Formula  Symmetry  System  Functional  Result
orthorhombic Al2GeY2  Cmcm  -  r2SCAN meta-GGA  E_above_hull 24 meV/atom; cohesive energy of the solid 4.58 eV per atom; N(EF) 0.49 per eV per atom; Sommerfeld constant without mass enhancement 5.80 mJ/(mol K²); mass per unit volume 4.51 g/cc
monoclinic MnPtSe4  C2/m  -  r2SCAN+rVV10  heat capacity Cv at 50 K 43.2 J/(mol K); heat capacity Cv at 100 K 96.0 J/(mol K); heat capacity Cv at 200 K 132.0 J/(mol K); heat capacity Cv at 298 K 141.0 J/(mol K); heat capacity Cv at 600 K 147.6 J/(mol K); heat capacity Cv at 1000 K 148.8 J/(mol K)
orthorhombic AgInSSe  I212121  -  r2SCAN+rVV10, harmonic, at constant volume  constant-volume heat capacity at 298 K (r2SCAN, harmonic approximation) 94.0 J/(mol K)
Ti2CrCoRh2Al2  P-4m2  -  r2SCAN meta-GGA  E_above_hull 10 meV/atom; cohesive energy of the solid 5.20 eV per atom; N(EF) 0.20 per eV per atom; Sommerfeld constant without mass enhancement 3.68 mJ/(mol K²); mass per unit volume 7.05 g/cc
orthorhombic Am2Nb2O7  Cmc21  -  r2SCAN meta-GGA  E_above_hull 8 meV/atom; cohesive energy of the solid 6.47 eV per atom; N(EF) 0.52 per eV per atom; Sommerfeld constant without mass enhancement 13.5 mJ/(mol K²); mass per unit volume 8.65 g/cc; formation enthalpy with spin-orbit coupling -3.069 eV per atom
orthorhombic Hf3Pd4Si4  Immm  -  r2SCAN meta-GGA  E_above_hull 41 meV/atom; cohesive energy of the solid 5.78 eV per atom; N(EF) 0.18 per eV per atom; Sommerfeld constant without mass enhancement 4.7 mJ/(mol K²); mass per unit volume 10.22 g/cc; formation enthalpy with spin-orbit coupling -0.850 eV per atom
Ca3Zn2Al9  Immm  -  r2SCAN meta-GGA  E_above_hull 64 meV/atom; cohesive energy of the solid 3.20 eV per atom; N(EF) 0.31 per eV per atom; Sommerfeld constant without mass enhancement 10.2 mJ/(mol K²); mass per unit volume 2.97 g/cc
cubic AlCoNbNi  F-43m  -1.5% (001) biaxial strain, out-of-plane dimension fixed  PBEsol+DMFT  γel 16.608 mJ/(mol K²)
rhombohedral CoLa2NiO6  R-3  -  r2SCAN+U  vibrational entropy at 50 K 14 J/(mol K); vibrational entropy at 100 K 54 J/(mol K); vibrational entropy at 200 K 140 J/(mol K); vibrational entropy at 298 K 214 J/(mol K); vibrational entropy at 600 K 369 J/(mol K); vibrational entropy at 1000 K 492 J/(mol K)
orthorhombic Cu2O2Tl  Imma  -  r2SCAN meta-GGA  vibrational entropy at 50 K 29.0 J/(mol K); vibrational entropy at 100 K 64.5 J/(mol K); vibrational entropy at 200 K 118.0 J/(mol K); vibrational entropy at 298 K 157.5 J/(mol K); vibrational entropy at 600 K 236.5 J/(mol K); vibrational entropy at 1000 K 298.5 J/(mol K)
rhombohedral ordered Ga0.5Al0.5Sb  R3m  -  PET-OMAD-S (machine-learned potential)  S at 298.15 K 71.52 J/(mol K)
monoclinic SiSr2Zn  P21/m  -  r2SCAN meta-GGA  E_above_hull 30 meV/atom; cohesive energy of the solid 2.83 eV per atom; N(EF) 0.10 per eV per atom; Sommerfeld constant without mass enhancement 0.92 mJ/(mol K²); mass per unit volume 3.78 g/cc
Sc2TiInO  P4/mmm  -  PBEsol+DMFT  γel 14.825 mJ/(mol K²)
monoclinic CoPdRh6  C2/m  -  r2SCAN meta-GGA  E_above_hull 53 meV/atom; cohesive energy of the solid 5.14 eV per atom; N(EF) 1.15 per eV per atom; Sommerfeld constant without mass enhancement 21.60 mJ/(mol K²); mass per unit volume 11.94 g/cc
V3Zn2C  P4132  -  r2SCAN meta-GGA  E_above_hull 9 meV/atom; cohesive energy of the solid 4.43 eV per atom; N(EF) 0.50 per eV per atom; Sommerfeld constant without mass enhancement 7.08 mJ/(mol K²); mass per unit volume 6.88 g/cc
orthorhombic LaNi5Zn7  Imm2  -  r2SCAN meta-GGA  E_above_hull 43 meV/atom; cohesive energy of the solid 3.15 eV per atom; N(EF) 0.40 per eV per atom; Sommerfeld constant without mass enhancement 12.2 mJ/(mol K²); mass per unit volume 8.19 g/cc